Calculated properties

CdIn3O5F (I212121) by r2SCAN+rVV10 => ΔEf -1.90 eV atom⁻¹
AgCu2I4 (P-42m) by PET-MAD-S 1.6 (machine-learned potential) => ΔEf -0.38 eV atom⁻¹
NaCaCdAs (F-43m) by DFT-HSE06 => ΔEf -0.50 eV atom⁻¹
Li2ZnBe2O4 (Cm) by DFT-r2SCAN => ΔEf -2.22 eV atom⁻¹
MgPtP (P-6m2) by SCAN => ΔEf -0.81 eV atom⁻¹
LiKO (R3m) by PBEsol+D3(BJ) (remark: doubtful: it includes the strain energy of another functional's geometry) => ΔEf -1.45 eV atom⁻¹
AgBiGe2Se6 (C2/c) by r2SCAN+rVV10 => ΔEf -0.25 eV atom⁻¹
CaAg5 (F-43m) by PET-OMAD-S (machine-learned potential) => ΔEf -0.16 eV atom⁻¹
Ge3Si5 (I-42m) by DFT-r2SCAN => ΔEf 0.01 eV atom⁻¹
YbAs (Fm-3m) by OFR2 => ΔEf -1.31 eV atom⁻¹; vs experiment: formation enthalpy = -61.8 kcal/mol (NaCl structure)
Ca5Pd2Ga (I4/mcm) by DFT-r2SCAN => ΔEf -0.56 eV atom⁻¹
Pd3InSnBi (R3) by DFT-r2SCAN => ΔEf -0.31 eV atom⁻¹